Calculated properties

1. tetragonal Be3In2Te4 in No. 119: DFT (r2SCAN) volume of the unit cell (18 atoms) 465.1 Å³
2. tetragonal CsRbPtH4 in No. 119: DFT (PBEsol) cell volume 306.5 Å³, number of atoms in the cell 14